## Y-Ag-Ga compound Y₄AgGa₁₂ (Im3̄m, no. 229)
r2SCAN meta-GGA results
electrons per atom (filled shells, Y 4d): 2.3
band centre from the Fermi level (filled shells, Y 4d): -2.76 eV
electrons per atom (filled shells, Ag 4d): 9.6
band centre from the Fermi level (filled shells, Ag 4d): -5.89 eV
electrons per atom (filled shells, Ga 4s): 1.1
band centre from the Fermi level (filled shells, Ga 4s): -6.46 eV